[r²SCAN] CaLa₂Sc (P4/mmm, no. 123): lowest plasmon energy = 9.87 eV, localized surface plasmon resonance quality factor −ε1/ε2 at 633 nm = 0.45, solar absorptance of an opaque sample = 39 %, visible transmittance T_vis at a film thickness of 10 nm = 29 %, width of the hyperbolic frequency range = 0.00 eV